DFT results

With DFT-HSE06, we obtain for the (100) surface of Ga3Al2As2Sb3 (space group I-4m2) (8.4 Å film) an average nearest-neighbor distance ⟨d_NN⟩ of 2.531 angstrom and a shortest interatomic distance d_min of 2.430 angstrom.
Calculations on BInNbTa (space group P3̄m1) (keeping the TaNbInC lattice) with DFT-PBEsol yield an average nearest-neighbor distance ⟨d_NN⟩ of 2.390 angstrom and a ⟨d_NN⟩ (B site, 6-fold coordination) of 2.199 angstrom.
With DFT-r2SCAN, we obtain for Al₃GaN₄ (space group P4̄3m) ((111) in-plane biaxial strain of +1.5%, no out-of-plane cell relaxation) an average nearest-neighbor distance ⟨d_NN⟩ of 1.910 angstrom, a minimum first-shell distance around N of 1.901 angstrom and a longest N–X distance (X = first-shell neighbor) of 1.973 angstrom.
With DFT-r2SCAN, we obtain for AgHfW (space group P4/nmm) (keeping the HfTaAg lattice) an average nearest-neighbor distance ⟨d_NN⟩ of 2.875 angstrom and a ⟨d_NN⟩ (W site, 14-fold coordination) of 3.084 angstrom.
Calculations on indium sesquiselenide (In₂Se₃) (space group R3̄m) (keeping the In₂S₃ lattice) with r²SCAN+D3(BJ) yield an average nearest-neighbor distance ⟨d_NN⟩ of 2.644 angstrom and an average distance from the Se site to the atoms in its nearest-neighbour shell of 2.722 angstrom.
With DFT-PBEsol, we obtain for La2FeScSe6 (space group Fm-3m) (on the lattice of La2FeAlSe6) an average nearest-neighbor distance ⟨d_NN⟩ of 2.540 angstrom and a ⟨d_NN⟩ (Sc site, 6-fold coordination) of 2.512 angstrom.
With DFT-r2SCAN, we obtain for a (110)-oriented surface of BaMg₃ (space group Fm3̄m) (11.0 Å slab) an average nearest-neighbor distance ⟨d_NN⟩ of 3.229 angstrom, a slab thickness d between the centres of the outermost atoms of 11.08 angstrom and a shortest interatomic distance d_min of 3.068 angstrom.
With DFT-r2SCAN, we obtain for AuGaS₂ (space group P4₂/m) (keeping the AuAlS₂ lattice) an average nearest-neighbor distance ⟨d_NN⟩ of 2.305 angstrom and a ⟨d_NN⟩ (Ga site, 4-fold coordination) of 2.309 angstrom.
Calculations on hexagonal zinc telluride (space group P6₃mc) ((101̄0) in-plane biaxial strain of +2.4%, no out-of-plane cell relaxation) with DFT-r2SCAN yield an average nearest-neighbor distance ⟨d_NN⟩ of 2.675 angstrom, a minimum first-shell distance around Zn of 2.675 angstrom and a longest Zn–X distance (X = first-shell neighbor) of 2.707 angstrom.
With DFT-r2SCAN, we obtain for fluorite-type iron disilicide ((001) in-plane biaxial strain of +3.6%, no out-of-plane cell relaxation) an average nearest-neighbor distance ⟨d_NN⟩ of 2.370 angstrom, a minimum first-shell distance around Si of 2.370 angstrom and a longest Si–X distance (X = first-shell neighbor) of 2.370 angstrom.
Calculations on O₄W₂Zn (space group Fd3̄m) ((111) in-plane biaxial strain of -2.25%, no out-of-plane cell relaxation) with DFT-r2SCAN yield an average nearest-neighbor distance ⟨d_NN⟩ of 1.902 angstrom, a minimum first-shell distance around W of 2.094 angstrom and a longest W–X distance (X = first-shell neighbor) of 2.094 angstrom.
With DFT-PBEsol, we obtain for ScCuNiGe2 (space group I-4m2) (on the lattice of YCuNiGe2) an average nearest-neighbor distance ⟨d_NN⟩ of 2.513 angstrom and a ⟨d_NN⟩ (Sc site, 16-fold coordination) of 3.137 angstrom.
With DFT-r2SCAN, we obtain for NbRu5Ge4 (space group P4/mmm) (on the lattice of NbRu5Si4) an average nearest-neighbor distance ⟨d_NN⟩ of 2.533 angstrom and a ⟨d_NN⟩ (Ge site, 8-fold coordination) of 2.530 angstrom.
Calculations on Cu₂In₃ (space group P3̄m1) (keeping the Ni₂In₃ lattice) with DFT-r2SCAN yield an average nearest-neighbor distance ⟨d_NN⟩ of 2.625 angstrom and a ⟨d_NN⟩ (Cu site, 11-fold coordination) of 2.772 angstrom.
With DFT-r2SCAN, we obtain for LuTl₆Y (space group P4/mmm) (+4.5% shear, axes [100] and [001]) an average nearest-neighbor distance ⟨d_NN⟩ of 3.248 angstrom, a minimum first-shell distance around Lu of 3.236 angstrom and a longest Lu–X distance (X = first-shell neighbor) of 3.391 angstrom.
With DFT-HSE06, we obtain for zinc-blende CdS (space group F-43m) (+2.25% shear strain between [110] and [001]) an average nearest-neighbor distance ⟨d_NN⟩ of 2.545 angstrom, a minimum first-shell distance around Cd of 2.545 angstrom and a longest Cd–X distance (X = first-shell neighbor) of 2.553 angstrom.